First-principles data

Zr5HgBi3 (P63/mcm) by r2SCAN meta-GGA → cell volume V 413.3 Å³, number of atoms in the cell 18